Computed values

When Sr2Pt4Ga3P in P-4m2 is calculated with r²SCAN, the cell volume (10 atoms) is 193.4 Å³ and the volume per atom is 19.34 Å³.

When Zn₂AuInO₄ in R3̄m is calculated with r²SCAN, the cell volume (hexagonal axes, Z = 6) is 635.0 Å³.

We ran rev-vdW-DF2 on MnVS₃ in C2/m and found that its cell volume is 378.0 Å³ and its number of formula units Z is 4.

When WCoIr in Imma is calculated with GGA-PBEsol, the cell volume (Z = 4) is 161.2 Å³ and the volume per atom is 13.43 Å³.

We ran PET-OMat-S (machine-learned potential) on Ta₂Mo₃ in I4/mmm and found that its cell volume (10 atoms) is 166.3 Å³.

When HfV₂WN₄ in Pmm2 is calculated with r²SCAN, the cell volume (8 atoms) is 77.76 Å³.

We ran PET-OMat-S (machine-learned potential) on AgCuPdSn in R3m and found that its cell volume (hexagonal axes, Z = 6) is 402.8 Å³ and its volume per atom is 16.78 Å³.

When La2CoFeO6 in R-3 is calculated with r2SCAN+U, the cell volume (hexagonal axes) is 347.4 Å³ and the number of atoms in the cell is 30.

We ran r²SCAN on ScMnGa in P6₃/mmc and found that its cell volume (Z = 2) is 105.8 Å³.

When Hf2Zr4Pt3AuNi2Al6 in Cm is calculated with HSE, the cell volume (36 atoms) is 615.6 Å³.

We ran r²SCAN on GaHfN in P3m1 and found that its cell volume is 86.16 Å³ and its number of atoms in the cell is 6.

We ran r²SCAN on CaNiRh in Imma and found that its cell volume is 195.2 Å³, its number of formula units Z is 4 and its volume per atom is 16.27 Å³.

When LaIrSi-type BaPtAs is calculated with GGA-PBE, the cell volume is 317.6 Å³ and the number of formula units Z is 4.

When Mg4La4BiP3O2 in Amm2 is calculated with MACE-MPA-0 (machine-learned potential), the cell volume (Z = 2) is 579.8 Å³ and the volume per atom is 20.71 Å³.

When WSb₂ in Pa3̄ is calculated with r²SCAN, the cell volume is 298.5 Å³, the number of formula units Z is 4 and the volume per atom is 24.88 Å³.

When MgGeSe₂ in P4/mmm is calculated with PET-MAD-S 1.6 (machine-learned potential), the cell volume (Z = 1) is 86.50 Å³.

We ran GGA-PBEsol on Mo₂NbN₃ in P6̄ and found that its cell volume is 64.91 Å³ and its number of atoms in the cell is 6.

When MgLu₂Zn in Fm3̄m is calculated with r²SCAN, the cell volume (16 atoms) is 366.6 Å³.

When CoCrO₄ in Cmcm is calculated with r2SCAN+U, the cell volume (Z = 4) is 285.4 Å³ and the volume per atom is 11.89 Å³.

We ran r²SCAN on In₃Ga₃P₂Sb₂As₂ in C2 and found that its cell volume (24 atoms) is 638.0 Å³ and its volume per atom is 26.58 Å³.

When SrTl2Se2O8 in R-3m is calculated with HISS+SOC, the cell volume (hexagonal axes, 39 atoms) is 651.7 Å³.

We ran GGA-PBEsol on Pb3S2Se in Immm and found that its cell volume is 319.2 Å³ and its number of atoms in the cell is 12.

When Pd₄Ag₃ in Immm is calculated with HSE, the cell volume (14 atoms) is 224.3 Å³.

When ZrRuSi2 in R-3m is calculated with SG4, the cell volume (hexagonal axes, 12 atoms) is 185.2 Å³.

We ran r2SCAN+rVV10 on 2H-MoSe2 in P63/mmc and found that its cell volume is 125.4 Å³, its number of formula units Z is 2 and its volume per atom is 20.90 Å³.

When NaScO2 in R3m is calculated with PET-OMAD-S (machine-learned potential), the cell volume (hexagonal axes, 12 atoms) is 142.2 Å³.

We ran PET-OMat-S (machine-learned potential) on Sc₃HfCu₂ in P4/mmm and found that its cell volume (Z = 1) is 114.9 Å³.

When SiC in Imm2 is calculated with GFN1-xTB (tight binding), the cell volume (Z = 6) is 139.3 Å³.

We ran GGA-PBEsol on Au₂Ag₇InSn₂ in Amm2 and found that its cell volume (Z = 2) is 445.7 Å³.

When Ti₂HfNi in P4/mmm is calculated with HISS, the cell volume is 65.42 Å³, the number of formula units Z is 1 and the volume per atom is 16.35 Å³.

We ran PBE0 on LiYbAlF6 in P-31c and found that its cell volume (18 atoms) is 220.1 Å³ and its volume per atom is 12.23 Å³.

We ran GGA-PBEsol on V₂MoSi in Ama2 and found that its cell volume (16 atoms) is 210.2 Å³.